{"compound": "Y3FeNi", "space_group": "C2/m", "system": "double counting: fixed, bands: r2scan, kelvin: 600", "method": "r2SCAN+DMFT at 600 K with a fixed double counting, paramagnetic", "paramagnet's gap by DMFT [eV]": 0.0, "mass enhancement by DMFT": 1.17, "electronic heat capacity coefficient γ by DMFT, per formula unit [mJ/(mol K²)]": 16.8, "paramagnet's largest lasting local moment along one axis by DMFT [μB]": 0.36, "largest instantaneous local moment along one axis by DMFT [μB]": 1.79}
{"compound": "orthorhombic lanthanum palladium gallium silicide LaPdGa2Si", "space_group": "Imm2, No. 44", "method": "PBEsol+SOC", "density of states within about 0.4 eV of the Fermi level [states/eV per atom]": 0.287}
{"compound": "triclinic SrCaNi(PO4)2", "space_group": "P-1, No. 2", "method": "r2SCAN+U", "nearest neighbours (P–O) [Å]": 1.51, "nearest neighbours (Ni–O) [Å]": 2.00, "nearest neighbours (Ca–O) [Å]": 2.26, "nearest neighbours (Sr–O) [Å]": 2.55}
{"compound": "orthorhombic intermetallic Ca2CuAu", "space_group": "Amm2, No. 38", "method": "r2SCAN", "width of hyperbolic range [eV]": 0.00, "mean interband ε2 from 800 to 2500 nm": 26}
{"compound": "orthorhombic Be2Te7Cl6", "space_group": "Pnnm, No. 58", "system": "S_Cl, Wyckoff site 8h, x = 0.14, y = 0.15, z = 0.15", "method": "r2SCAN+rVV10 with HSE06 band edges", "emission width at 300 K (electron capture at charge 0) [eV]": 0.39}
{"compound": "orthorhombic intermetallic ZrTaNb3", "space_group": "Cmcm, No. 63", "method": "r2SCAN", "states at Fermi level with spin-orbit coupling [per eV per atom]": 1.55, "cohesive energy with spin-orbit coupling [eV/atom]": 6.36}
{"compound": "tetragonal C8H9F8N4NiSb", "space_group": "P4/nmm, No. 129", "method": "r2SCAN+rVV10", "mean electron effective mass [electron masses]": 3.70}
{"compound": "monoclinic Cu2SiS3", "method": "r2SCAN+SOC", "remark": "The undoped crystal's own electrons and holes change the coefficient by 10 μV/K or more up to 10¹⁹ per cm³ at 900 K, and the second set's often at heavier doping and lower temperature too. Those values hang on the gap, and on giving electrons and holes the same relaxation time. r2SCAN usually makes a gap too narrow. HSE06 gives these bands a gap of 1.75 eV", "undoped conductivity over relaxation time (600 K) [×10¹⁸ per Ω m s]": 0.00062, "undoped conductivity over relaxation time (900 K) [×10¹⁸ per Ω m s]": 0.028}